## cubic Mg3SbBr3 (space group Pm-3m, cubic)
r2SCAN+rVV10 results
theoretical density: 4.00 g/cc
decomposition energy (negative if stable): 95 meV atom⁻¹
E_coh: 2.99 eV atom⁻¹

## hexagonal TlInBi (space group P6_3/mmc, hexagonal)
isotropic Eliashberg theory in PBEsol results
superconducting critical temperature T_c from the isotropic Eliashberg equations: 4.0 K

## orthorhombic NaMnO2 (space group Cmcm, orthorhombic)
r2SCAN+U+rVV10 results
E_form: -2.03 eV atom⁻¹

## trigonal InAl2P3 (space group P3m1, trigonal)
GGA-PBEsol results
calculated band gap: 1.17 eV

## antifluorite Li2Te, at 1.5 GPa
PW91 results
calculated band gap: 2.41 eV

## trigonal CaAlSiH (space group P3m1, trigonal)
DFT-LDA results
remark: doubtful: the gap is so narrow that the bands may be crossed or inverted
calculated E_g^dir: 0.961 eV

## orthorhombic K2C2 (space group Pnma, orthorhombic)
r²SCAN results
decomposition energy (negative if stable): 180 meV atom⁻¹

## hexagonal MoSb (space group P-6m2, hexagonal)
GGA-PBE results
atomic volume: 20.4 Å³ per atom